{"formula": "ZrRu₂IrB", "sg": "P4/mmm", "xc": "r2SCAN meta-GGA", "ηQ(B)": 0.00}
{"formula": "Mo₂Pd₃Pt₄", "sg": "C2/m", "xc": "r2SCAN meta-GGA", "ηQ(Mo)": 0.98, "Mo NQCC (absolute value) [MHz]": 1.56, "frequency of the uppermost Mo NQR line [MHz]": 0.413}
{"formula": "LiSrScBr₆", "sg": "P3̄1c", "xc": "r²SCAN+rVV10", "ηQ(Sc)": 0.00, "Sc NQCC (absolute value) [MHz]": 0.446, "frequency of the uppermost Sc NQR line [MHz]": 0.095, "EFG tensor eigenvalue Vzz for Br [×10²¹ V/m²]": 12.3, "ηQ(Br)": 0.71, "Br NQCC (absolute value) [MHz]": 91.9}
{"formula": "Ta₄GeC₂Sb", "sg": "P6̄m2", "xc": "r2SCAN meta-GGA", "ηQ(Sb)": 0.00, "Sb NQCC (absolute value) [MHz]": 120, "frequency of the uppermost Sb NQR line [MHz]": 36.1}